DFT results

LiGeBS4 (space group I-4) was studied in DFT-r2SCAN, where its K0 equals 47 GPa.
TiCr2Pt9 (space group P4/mmm) was studied in DFT-r2SCAN, where its K0 equals 243 GPa.
LiBaOH (space group P4/nmm) was studied in DFT (LDA), where its K0 equals 64 GPa.
RbIn5S8 (space group C2/m) was studied in DFT-r2SCAN, where its K0 equals 44 GPa.
ScRh2Zn (space group P4/mmm) was studied in DFT-r2SCAN, where its K0 equals 169 GPa.
AgZn3InS5 (space group C222_1) was studied in DFT-r2SCAN, where its K0 equals 71 GPa.
Within DFT-r2SCAN, BaCaB12 (space group Fm-3m) is found to have a K0 of 153 GPa.
Within DFT-r2SCAN, BaMn3RuF11 (space group P6_3) is found to have a K0 of 63 GPa.
Within DFT-r2SCAN, Y2Rh3In (space group P-3m1) is found to have a K0 of 131 GPa.
BaAlGe (space group P-6m2) was studied in DFT-r2SCAN, where its K0 equals 48 GPa.
Pb2Sc2O5 (space group C2/m) was studied in MACE-MPA-0 (machine-learned potential), where its K0 equals 69 GPa.
Within DFT (LDA), CaRh2Ge2 (space group I4/mmm) is found to have a K0 of 127 GPa.